When In2SeBrCl3 (Fmm2) is calculated with SCAN+rVV10, the conventional cell volume (28 atoms) is 857.0 Å³.
When AgSbSe2 (P3m1) is calculated with PET-OMAD-S (machine-learned potential), the conventional cell volume is 115.8 Å³ and the number of atoms in the cell is 4.
We ran r2SCAN on SnGe2Si3C2 (Cm) and found that its conventional cell volume is 541.9 Å³, its number of formula units Z is 4 and its volume per atom is 16.93 Å³.
We ran SevenNet-l3i5 (machine-learned potential) on TiNbRu2 (Fm-3m) and found that its conventional cell volume is 247.6 Å³ and its number of atoms in the cell is 16.